Calculated properties

## Pb2RuTaO6 [P4/mmm, #123], at 15 GPa
PBEsol+DMFT results
γel: 20.85 mJ/(mol K²)

## VPd2Pt [P4/mmm], -2.4% biaxial strain in the (100) plane, other dimensions held
PBEsol+DMFT results
γel: 44.36 mJ/(mol K²)

## CoRh4 [I4/m]
PBEsol+DMFT results
γel: 34.485 mJ/(mol K²)

## Fe4IrAl5 [P4/mmm], +1.6% biaxial strain in the (001) plane
PBEsol+DMFT results
γel: 49.36 mJ/(mol K²)

## V3Ga2, (100) film, about 10 Å thick, with Al for the outermost Ga
PBEsol+DMFT results
γel: 16.675 mJ/(mol K²)

## Ba3RuO5 [Immm, #71]
PBEsol+DMFT results
γel: 68.238 mJ/(mol K²)

## NiAuSn4 [P4/mmm, #123]
PBEsol+DMFT results
γel: 6.156 mJ/(mol K²)

## MoSeTe [P3m1, #156], on the lattice of MnSeTe
PBEsol+DMFT results
γel: 2.724 mJ/(mol K²)